DFT results

According to r²SCAN+U, NiAu2ZrO4 (Pm) (remark: the magnetic order is undecided) has a net magnetic moment of 1.49 μB per formula unit.